Calculations on Cl₆CsMo (space group R3m, No. 160) with r²SCAN+U+rVV10 yield an energy above hull of 38 meV/atom and a density of 2.89 g/cm³.